Task: estimate the SCAN result for TiVMoRu (F$\bar{4}$3m, No. 216).
Answer: unit cell volume (Z = 4) 228.2 Å³

Q: What does DFT-r2SCAN give for Zr3Co5B2 (P4/mbm)?
A: The unit-cell volume (20 atoms) is 249.8 Å³.

Task: estimate the DFT-PBE result for Hg$_{2}$SSe (P3m1, No. 156).
Answer: cell volume V 115.6 Å³ and number of formula units Z 1

Task: estimate the DFT-HSE06 result for CaLaSn$_{4}$ (F$\bar{4}$3m, No. 216).
Answer: cell volume (24 atoms) 690.7 Å³ and volume per atom 28.78 Å³

Q: What does r²SCANh give for Ag$_{8}$Al$_{7}$BO$_{16}$ (P1, No. 1)?
A: The unit cell volume is 390.4 Å³ and the number of atoms in the cell is 32.

Q: What does OFR2 give for Ga2AlN2Sb (P3m1)?
A: The conventional cell volume (Z = 1) is 96.12 Å³.

Q: What does MACE-MPA-0 (machine-learned potential) give for LaYAl2O6 (Imm2)?
A: The unit-cell volume is 216.9 Å³ and the number of formula units Z is 2.

Q: What does DFT-PBE give for Au$_{2}$Al$_{2}$Se$_{3}$Te (C2, No. 5)?
A: The cell volume (16 atoms) is 424.7 Å³ and the volume per atom is 26.54 Å³.